monoclinic Tl₃FeF₆ (P2₁/c, no. 14) by r2SCAN+rVV10 => crystal density 7.31 g cm⁻³, E_compound − E_competing phases -11 meV/atom, cohesion energy 3.97 eV atom⁻¹
trigonal KLi₂ZrP₂ (P3̄m1, no. 164) by r2SCAN+rVV10 => crystal density 2.50 g cm⁻³, E_compound − E_competing phases 141 meV/atom, cohesion energy 3.70 eV atom⁻¹, DOS at the Fermi level 0.32 per eV per atom
Ac2IrTl4In4 (I4/mmm) by r2SCAN => crystal density 10.41 g cm⁻³, E_compound − E_competing phases 34 meV/atom, cohesion energy 3.30 eV atom⁻¹, DOS at the Fermi level 0.43 per eV per atom
TlPbLaSe6 (I422) by r2SCAN => crystal density 6.82 g cm⁻³, E_compound − E_competing phases 68 meV/atom, cohesion energy 3.51 eV atom⁻¹
NiMnTeO6 (P312) by PBE => crystal density 5.78 g cm⁻³, E_compound − E_competing phases 34 meV/atom, cohesion energy 4.41 eV atom⁻¹
α-TiNBr (Pmmn) by r2SCAN+rVV10 => crystal density 4.31 g cm⁻³, cohesion energy 5.37 eV atom⁻¹
hexagonal K₂BeZnP₂ (P6̄m2, no. 187) by r2SCAN+rVV10 => crystal density 2.65 g cm⁻³, cohesion energy 2.95 eV atom⁻¹
hexagonal CaAuP (P6₃/mmc, no. 194) by r2SCAN+rVV10 => crystal density 7.24 g cm⁻³, E_compound − E_competing phases -90 meV/atom, cohesion energy 4.19 eV atom⁻¹, DOS at the Fermi level 0.06 per eV per atom
cubic Co₇Zn (Im3̄m, no. 229) by r2SCAN => crystal density 8.87 g cm⁻³, cohesion energy 4.31 eV atom⁻¹, DOS at the Fermi level 0.64 per eV per atom
rhombohedral Fe₂CrVO₆ (R3, no. 146) by r2SCAN => crystal density 5.21 g cm⁻³, cohesion energy 5.57 eV atom⁻¹
hexagonal Th₃CoAl₃Si₂ (P6̄2m, no. 189) by r2SCAN => crystal density 7.95 g cm⁻³, E_compound − E_competing phases 52 meV/atom, cohesion energy 5.31 eV atom⁻¹, DOS at the Fermi level 0.40 per eV per atom
Na5AuBi2 (C2/m) by r2SCAN => crystal density 4.99 g cm⁻³, E_compound − E_competing phases 11 meV/atom, cohesion energy 2.14 eV atom⁻¹
orthorhombic SrThO₃ (Pnma, no. 62) by r2SCAN => crystal density 7.20 g cm⁻³, E_compound − E_competing phases 76 meV/atom, cohesion energy 6.88 eV atom⁻¹; vs experimental value: density 7.07 g/cm³ (orthorhombic perovskite, theoretical density)
orthorhombic PtAl₃ (Cmcm, no. 63) by r2SCAN => crystal density 6.80 g cm⁻³, E_compound − E_competing phases 13 meV/atom, cohesion energy 4.83 eV atom⁻¹, DOS at the Fermi level 0.27 per eV per atom
CdI2-type TiBr2 (P-3m1) by rev-vdW-DF2 => crystal density 4.71 g cm⁻³, E_compound − E_competing phases 88 meV/atom, DOS at the Fermi level 0.66 per eV per atom; vs experimental value: density 4.66 g/cm³ (CdI2 type, X-ray diffraction)
KAg2 (P63/mmc) by r2SCAN => crystal density 5.86 g cm⁻³, E_compound − E_competing phases 14 meV/atom, cohesion energy 2.18 eV atom⁻¹, DOS at the Fermi level 0.25 per eV per atom
cubic Hf₃Sn (Pm3̄m, no. 221) by r2SCAN => crystal density 12.61 g cm⁻³, E_compound − E_competing phases 23 meV/atom, cohesion energy 5.85 eV atom⁻¹, DOS at the Fermi level 0.63 per eV per atom
orthorhombic SrRhPd₄As₃ (Cmcm, no. 63) by r2SCAN => crystal density 8.51 g cm⁻³, E_compound − E_competing phases 40 meV/atom, cohesion energy 4.23 eV atom⁻¹, DOS at the Fermi level 0.48 per eV per atom
CoAsS (Pca21) by PBE => crystal density 6.34 g cm⁻³, E_compound − E_competing phases -83 meV/atom, cohesion energy 4.14 eV atom⁻¹; vs experimental value: density 6.35 g/cm³ (cobaltite, 298 K, X-ray density)
orthorhombic KNaS (Pnma, no. 62) by r2SCAN+rVV10 => crystal density 2.13 g cm⁻³, E_compound − E_competing phases -39 meV/atom, cohesion energy 3.02 eV atom⁻¹
hexagonal Ca(SeH)Br (P6₃mc, no. 186) by r2SCAN+rVV10 => crystal density 3.16 g cm⁻³, E_compound − E_competing phases 61 meV/atom, cohesion energy 3.57 eV atom⁻¹
monoclinic CrV₇O₈ (C2/m, no. 12) by r2SCAN+U => crystal density 5.52 g cm⁻³, E_compound − E_competing phases 66 meV/atom
monoclinic LuVO₃ (Cc, no. 9) by r2SCAN => crystal density 7.96 g cm⁻³, cohesion energy 6.72 eV atom⁻¹
colquiriite-type LiSrFeF₆ by r2SCAN+U => crystal density 3.62 g cm⁻³